First-principles data

Task: estimate the r²SCAN+rVV10 result for CaLaBiTe [R3m].
Answer: calculated least direct gap 1.14 eV and calculated band gap with spin-orbit coupling 0.09 eV

Q: What does HSE give for Ti16Ge7OsO48 [P222]?
A: The calculated band gap is 2.19 eV.